Simulation summary

[r2SCAN] Ti6VZn3Ga6Al12 (R-3, #148): formation energy = -0.37 eV atom⁻¹
[r2SCAN] Pr5NiPb3 (P63/mcm, #193): formation energy = -0.64 eV atom⁻¹
[PET-OMat-S (machine-learned potential)] SrMgLa2 (Pmm2, #25): formation energy = 0.05 eV atom⁻¹
[HSE06] TaAuAg (P4/nmm) (remark: doubtful: it includes the strain energy of another functional's geometry): formation energy = -0.08 eV atom⁻¹